* LaAgGa6 [P4/mmm]: r²SCAN energy above the hull (EAH) 0.0 meV atom⁻¹, E_coh 3.36 eV per atom, D(EF) 0.21 per eV per atom, bare electronic specific heat coefficient γ 4.00 mJ/(mol K²), ρ 6.99 g/cm³
* Ra4YbMn3O12 [R-3m]: r2SCAN+U energy above the hull (EAH) 0.0 meV atom⁻¹, D(EF) 0.20 per eV per atom, bare electronic specific heat coefficient γ 9.2 mJ/(mol K²), ρ 8.36 g/cm³, formation energy with SOC -2.616 eV per atom
* YNi4Zn2 [I4/mmm]: r²SCAN energy above the hull (EAH) 100 meV atom⁻¹, E_coh 3.93 eV per atom, D(EF) 0.66 per eV per atom, bare electronic specific heat coefficient γ 10.85 mJ/(mol K²), ρ 8.01 g/cm³
* CoPd2Pt [P4/mmm]: r²SCAN energy above the hull (EAH) 58 meV atom⁻¹, E_coh 4.68 eV per atom, D(EF) 0.90 per eV per atom, bare electronic specific heat coefficient γ 8.44 mJ/(mol K²), ρ 13.74 g/cm³, formation energy with SOC -0.020 eV per atom